Simulation summary

Task: estimate the r2SCAN+DMFT at 600 K with a fixed double counting, paramagnetic result for TaFe [R-3m].
Answer: paramagnet's gap by DMFT 0.0 eV, largest instantaneous local moment along one axis by DMFT 1.92 μB and lasting local moment by DMFT 0.72 μB

Task: estimate the r2SCAN result for Ni<sub>2</sub>InSe<sub>2</sub>S [Cc].
Answer: elastic constant (C46) -11.7 GPa

Q: What does r2SCAN + SOC give for conduction-band electrons in La<sub>2</sub>ScTaO<sub>7</sub> [Imma]?
A: The Seebeck coefficient at 300 K (doping 1e+18 per cm³) is -630 μV/K, the Seebeck coefficient at 300 K (doping 1e+19 per cm³) is -432 μV/K, the Seebeck coefficient at 300 K (doping 1e+20 per cm³) is -241 μV/K and the Seebeck coefficient at 300 K (doping 1e+21 per cm³) is -66 μV/K.

Q: What does r2SCAN give for V<sub>6</sub>MoRu<sub>5</sub> [Cmmm]?
A: The volume is 14 Å³/atom.